{"compound": "POF7", "space_group": "P1", "method": "a learned potential, harmonic, on a structure that the potential relaxed and DFT didn't", "upper-to-lower edge frequency ratio of the lowest phonon band gap (machine-learning potential, 1 if no gap)": 1.79, "vibrational zero-point energy calculated with a machine learning force field [meV atom⁻¹]": 72.1, "S_vib (298 K, MLIP) [J/(mol K)]": 283.5}
{"compound": "YScHfSe5", "space_group": "C2", "method": "a learned potential, harmonic, on a structure that the potential relaxed and DFT didn't", "upper-to-lower edge frequency ratio of the lowest phonon band gap (machine-learning potential, 1 if no gap)": 1, "vibrational zero-point energy calculated with a machine learning force field [meV atom⁻¹]": 28.1, "S_vib (298 K, MLIP) [J/(mol K)]": 289.6}
{"compound": "CrNbO4", "space_group": "I41md", "method": "a learned potential, harmonic, on a structure that the potential relaxed and DFT didn't", "upper-to-lower edge frequency ratio of the lowest phonon band gap (machine-learning potential, 1 if no gap)": 1.04, "vibrational zero-point energy calculated with a machine learning force field [meV atom⁻¹]": 74.4, "S_vib (298 K, MLIP) [J/(mol K)]": 96.6}
{"compound": "CaMg7V8O16", "space_group": "P-1", "method": "a learned potential, harmonic, on a structure that the potential relaxed and DFT didn't", "upper-to-lower edge frequency ratio of the lowest phonon band gap (machine-learning potential, 1 if no gap)": 1, "vibrational zero-point energy calculated with a machine learning force field [meV atom⁻¹]": 68.5, "S_vib (298 K, MLIP) [J/(mol K)]": 502}
{"compound": "YScZrO5", "space_group": "P31m", "method": "PET-MAD, harmonic, on a structure that the potential relaxed and DFT didn't", "upper-to-lower edge frequency ratio of the lowest phonon band gap (machine-learning potential, 1 if no gap)": 1.01, "vibrational zero-point energy calculated with a machine learning force field [meV atom⁻¹]": 65.6, "S_vib (298 K, MLIP) [J/(mol K)]": 144.8}
{"compound": "HfSi3", "space_group": "Pmma", "method": "PET-MAD, harmonic, on a structure that the potential relaxed and DFT didn't", "upper-to-lower edge frequency ratio of the lowest phonon band gap (machine-learning potential, 1 if no gap)": 1.02, "vibrational zero-point energy calculated with a machine learning force field [meV atom⁻¹]": 48.3, "S_vib (298 K, MLIP) [J/(mol K)]": 98.4}
{"compound": "SrPt2As2", "space_group": "P21/c", "system": "element: Sr", "method": "a learned potential, harmonic, on a structure that the potential relaxed and DFT didn't", "upper-to-lower edge frequency ratio of the lowest phonon band gap (machine-learning potential, 1 if no gap)": 1, "vibrational zero-point energy calculated with a machine learning force field [meV atom⁻¹]": 24.4, "S_vib (298 K, MLIP) [J/(mol K)]": 198.5, "average vibrational frequency of Sr from a machine-learning potential [cm⁻¹]": 121, "rms displacement of Sr along one axis at 298 K from a machine-learned potential [Å]": 0.089}
{"compound": "CaSO4", "space_group": "I41/amd", "expt.": "CaSO4 (anhydrite, Cmcm): standard entropy = 106.5 J/(mol K) (298 K)", "method": "a learned potential, harmonic, on a structure that the potential relaxed and DFT didn't", "upper-to-lower edge frequency ratio of the lowest phonon band gap (machine-learning potential, 1 if no gap)": 1.13, "vibrational zero-point energy calculated with a machine learning force field [meV atom⁻¹]": 94.6, "S_vib (298 K, MLIP) [J/(mol K)]": 98.4}
{"compound": "CuCoB2O5", "space_group": "P-1", "method": "PET-OMat, harmonic, on a structure that the potential relaxed and DFT didn't", "upper-to-lower edge frequency ratio of the lowest phonon band gap (machine-learning potential, 1 if no gap)": 1.12, "vibrational zero-point energy calculated with a machine learning force field [meV atom⁻¹]": 93.8, "S_vib (298 K, MLIP) [J/(mol K)]": 161.1}
{"compound": "Ca4MnO5", "space_group": "I4/m", "method": "a learned potential, harmonic, on a structure that the potential relaxed and DFT didn't", "upper-to-lower edge frequency ratio of the lowest phonon band gap (machine-learning potential, 1 if no gap)": 1, "vibrational zero-point energy calculated with a machine learning force field [meV atom⁻¹]": 55.3, "S_vib (298 K, MLIP) [J/(mol K)]": 203}
{"compound": "TiNb3V7Mo", "space_group": "R3m", "method": "a learned potential, harmonic, on a structure that the potential relaxed and DFT didn't", "upper-to-lower edge frequency ratio of the lowest phonon band gap (machine-learning potential, 1 if no gap)": 1, "vibrational zero-point energy calculated with a machine learning force field [meV atom⁻¹]": 37.0, "S_vib (298 K, MLIP) [J/(mol K)]": 341}
{"compound": "Ti(CO3)2", "space_group": "P21/c", "method": "a learned potential, harmonic, on a structure that the potential relaxed and DFT didn't", "upper-to-lower edge frequency ratio of the lowest phonon band gap (machine-learning potential, 1 if no gap)": 1.22, "vibrational zero-point energy calculated with a machine learning force field [meV atom⁻¹]": 113.3, "S_vib (298 K, MLIP) [J/(mol K)]": 135.0}
{"compound": "LaHfNbO5", "space_group": "Pca21", "method": "PET-MAD, harmonic, on a structure that the potential relaxed and DFT didn't", "upper-to-lower edge frequency ratio of the lowest phonon band gap (machine-learning potential, 1 if no gap)": 1.03, "vibrational zero-point energy calculated with a machine learning force field [meV atom⁻¹]": 61.4, "S_vib (298 K, MLIP) [J/(mol K)]": 165.6}
{"compound": "Sc2Os3Ge", "space_group": "P63/mmc", "system": "element: Ge", "method": "a learned potential, harmonic, on a structure that the potential relaxed and DFT didn't", "upper-to-lower edge frequency ratio of the lowest phonon band gap (machine-learning potential, 1 if no gap)": 1.12, "vibrational zero-point energy calculated with a machine learning force field [meV atom⁻¹]": 28.7, "S_vib (298 K, MLIP) [J/(mol K)]": 214.8, "average vibrational frequency of Ge from a machine-learning potential [cm⁻¹]": 177, "rms displacement of Ge along one axis at 298 K from a machine-learned potential [Å]": 0.080}
{"compound": "V3Fe5Zn2", "space_group": "P4/nmm", "method": "PET-OMat, harmonic, on a structure that the potential relaxed and DFT didn't", "upper-to-lower edge frequency ratio of the lowest phonon band gap (machine-learning potential, 1 if no gap)": 1, "vibrational zero-point energy calculated with a machine learning force field [meV atom⁻¹]": 34.6, "S_vib (298 K, MLIP) [J/(mol K)]": 304}
{"compound": "Zr30BeIn4CBi18", "space_group": "P31m", "system": "element: C", "method": "a learned potential, harmonic, on a structure that the potential relaxed and DFT didn't", "upper-to-lower edge frequency ratio of the lowest phonon band gap (machine-learning potential, 1 if no gap)": 1.72, "vibrational zero-point energy calculated with a machine learning force field [meV atom⁻¹]": 27.1, "S_vib (298 K, MLIP) [J/(mol K)]": 2020, "average vibrational frequency of C from a machine-learning potential [cm⁻¹]": 416, "rms displacement of C along one axis at 298 K from a machine-learned potential [Å]": 0.086}
{"compound": "AuAlSiO4", "space_group": "R3c", "method": "a learned potential, harmonic, on a structure that the potential relaxed and DFT didn't", "upper-to-lower edge frequency ratio of the lowest phonon band gap (machine-learning potential, 1 if no gap)": 1.24, "vibrational zero-point energy calculated with a machine learning force field [meV atom⁻¹]": 84.5, "S_vib (298 K, MLIP) [J/(mol K)]": 143.5}
{"compound": "Sc3Pt8Al19", "space_group": "P63/mmc", "system": "element: Sc", "method": "a learned potential, harmonic, on a structure that the potential relaxed and DFT didn't", "upper-to-lower edge frequency ratio of the lowest phonon band gap (machine-learning potential, 1 if no gap)": 1.08, "vibrational zero-point energy calculated with a machine learning force field [meV atom⁻¹]": 42.2, "S_vib (298 K, MLIP) [J/(mol K)]": 816, "average vibrational frequency of Sc from a machine-learning potential [cm⁻¹]": 170, "rms displacement of Sc along one axis at 298 K from a machine-learned potential [Å]": 0.090}
{"compound": "Sc5Hf3N8", "space_group": "R-3m", "method": "a learned potential, harmonic, on a structure that the potential relaxed and DFT didn't", "upper-to-lower edge frequency ratio of the lowest phonon band gap (machine-learning potential, 1 if no gap)": 1.2, "vibrational zero-point energy calculated with a machine learning force field [meV atom⁻¹]": 69.9, "S_vib (298 K, MLIP) [J/(mol K)]": 262}
{"compound": "wolframite-type MnMoO4", "expt.": "MnMoO4 (monoclinic, C2/m): standard entropy = 136 J/(mol K) (298 K)", "method": "a learned potential, harmonic, on a structure that the potential relaxed and DFT didn't", "upper-to-lower edge frequency ratio of the lowest phonon band gap (machine-learning potential, 1 if no gap)": 1.04, "vibrational zero-point energy calculated with a machine learning force field [meV atom⁻¹]": 70.2, "S_vib (298 K, MLIP) [J/(mol K)]": 112.8}
{"compound": "SrY2NiO5", "space_group": "P21/c", "method": "PET-OMat, harmonic, on a structure that the potential relaxed and DFT didn't", "upper-to-lower edge frequency ratio of the lowest phonon band gap (machine-learning potential, 1 if no gap)": 1, "vibrational zero-point energy calculated with a machine learning force field [meV atom⁻¹]": 52.5, "S_vib (298 K, MLIP) [J/(mol K)]": 213.3}
{"compound": "HT-TiPtGe", "space_group": "Pnma", "system": "element: Pt", "method": "a learned potential, harmonic, on a structure that the potential relaxed and DFT didn't", "upper-to-lower edge frequency ratio of the lowest phonon band gap (machine-learning potential, 1 if no gap)": 1.07, "vibrational zero-point energy calculated with a machine learning force field [meV atom⁻¹]": 33.8, "S_vib (298 K, MLIP) [J/(mol K)]": 94.8, "average vibrational frequency of Pt from a machine-learning potential [cm⁻¹]": 118, "rms displacement of Pt along one axis at 298 K from a machine-learned potential [Å]": 0.066}
{"compound": "Sr4CoFeN4", "space_group": "P21/m", "method": "PET-OMat, harmonic, on a structure that the potential relaxed and DFT didn't", "upper-to-lower edge frequency ratio of the lowest phonon band gap (machine-learning potential, 1 if no gap)": 1.03, "vibrational zero-point energy calculated with a machine learning force field [meV atom⁻¹]": 45.6, "S_vib (298 K, MLIP) [J/(mol K)]": 294}
{"compound": "Pt8Si3B", "space_group": "Cm", "system": "element: B", "method": "a learned potential, harmonic, on a structure that the potential relaxed and DFT didn't", "upper-to-lower edge frequency ratio of the lowest phonon band gap (machine-learning potential, 1 if no gap)": 1.68, "vibrational zero-point energy calculated with a machine learning force field [meV atom⁻¹]": 38.8, "S_vib (298 K, MLIP) [J/(mol K)]": 374, "average vibrational frequency of B from a machine-learning potential [cm⁻¹]": 456, "rms displacement of B along one axis at 298 K from a machine-learned potential [Å]": 0.085}